Simulation summary

MoBO₃ (No. 167) / harmonic phonons (r2SCAN, with PBEsol+U's Born charges) / band-edge frequency ratio f_upper/f_lower of the first phononic bandgap calculated with r2SCAN (1 if no gap exists) 1.19 / ZPVE (r²SCAN) 100.6 meV atom⁻¹ / phonon entropy at 298 K calculated with r2SCAN 67.5 J/(mol K) / harmonic heat capacity CV at 298 K (r2SCAN) 77.0 J/(mol K)
NaOH·H₂O (No. 61) / r2SCAN+rVV10 / vibrational entropy at 50 K 6.0 J/(mol K) / vibrational entropy at 100 K 23.4 J/(mol K) / vibrational entropy at 200 K 59.4 J/(mol K) / vibrational entropy at 298 K 87.6 J/(mol K) / vibrational entropy at 600 K 152.4 J/(mol K) / vibrational entropy at 1000 K 210.0 J/(mol K); vs lab value: standard entropy = 23.78 cal/(mol K) for NaOH(H2O) (298.15 K)
BaZr₄Se₈ (No. 166) / r2SCAN+rVV10 / energy above hull (E_hull) 20 meV atom⁻¹ / E_coh 5.39 eV atom⁻¹ / electronic density of states at the Fermi level N(EF) 0.36 per eV per atom / unenhanced Sommerfeld coefficient γ 11.2 mJ/(mol K²) / D_calc 4.89 g/cm^3
Sn3VS3Se5 (P3m1) / PBEsol+DMFT / electronic specific-heat coefficient γ 26.59 mJ/(mol K²)